First-principles data

We ran HSE06 on the (112) surface of NaLi3(NH2)4 in I-4 (outermost layer NaLiH, subsurface H, from the bulk band edges) and found that its surface ionization energy is 4.91 eV.
We ran HSE06 on the (010) surface of Li2CoSnS4 in Pc (ending in S over LiCoS, from the bulk band edges) and found that its surface ionization energy is 6.70 eV.
We ran r²SCAN+U+rVV10 on the (112) surface of MgSeO4 in Cmcm and found that its surface ionization energy is 8.11 eV.
We ran HSE06 on the (100) surface of Pb2O3 in P21/c (outermost layer Pb, subsurface O and O, from the bulk band edges) and found that its surface ionization energy is 5.96 eV.
We ran HSE06 on a two-dimensional (2D) nanosheet of MgCl2 (biaxial strain ε∥ = +1%) and found that its ionization energy is 9.27 eV.
When the (111) surface of Y2MnCrO6 in P21/c (outermost layer O, subsurface 2 O, O and O, from the bulk band edges) is calculated with r²SCAN+U, the surface ionization energy is 5.38 eV.
When the (10-11) surface of CdI2-type CoBr2 (outermost layer half a layer of Co, subsurface Br, from the bulk band edges) is calculated with r²SCAN+U+rVV10, the surface ionization energy is 7.53 eV.
When the (10-14) surface of BaZr(BO3)2 in R-3c (outermost layer O, subsurface B, O, O and BaZr, from the bulk band edges) is calculated with HSE06, the surface ionization energy is 8.04 eV.
We ran r²SCAN+rVV10 on the (10-14) surface of RbGdS2 in R-3m (outermost layer S, subsurface RbGd, from the bulk band edges) and found that its surface ionization energy is 4.89 eV.
We ran r²SCAN+rVV10 on the (010) surface of Ga2AlAsS3 in Cm and found that its surface ionization energy is 5.93 eV.
We ran r²SCAN+D4 on the (100) surface of Cu2HfI6 in P21/c and found that its surface ionization energy is 5.73 eV.
When the (001) surface of Y3WO7 in C2221 (ending in Y2O3 over 2 O, from the bulk band edges) is calculated with HSE06, the surface ionization energy is 2.91 eV.